DFT results

With GW (G₀W₀@r²SCAN), we obtain for MgSiAsP (space group Cc) a theoretical band gap of 2.22 eV.
Calculations on MnSi2Bi (space group C2/m) with r²SCAN+rVV10 yield a cell volume per atom of 17.4 Å3/atom.
With r²SCAN+rVV10, we obtain for Sn2PuNaTe4 (space group P2/m) an E_above_hull of 54 meV per atom, a cohesive energy of 3.49 eV atom⁻¹ and a density of 6.54 g cm⁻³.
Calculations on AlSr (space group R-3m) with hybrid DFT (HSE06) yield a theoretical band gap of 0.00 eV.